{"compound": "Zr2Ti2PbAs", "space_group": "I4mm", "method": "PBEsol", "electronic DOS in a window of about ±0.2 eV centered on the Fermi energy [states/eV per atom]": 0.830, "G_VRH [GPa]": 59.60, "isotropic Young's modulus in the Voigt–Reuss–Hill (VRH) scheme [GPa]": 154.7, "elastic stiffness coefficient c11 [GPa]": 168.3, "elastic stiffness coefficient c12 [GPa]": 111.5, "elastic stiffness coefficient c13 [GPa]": 94.07}